Simulation summary

Compound & Symmetry & Method & G-modulus [GPa] & E [GPa] \\
\hline
Mo1 P2 & Cmc21 & r2SCAN & 135 & 325 \\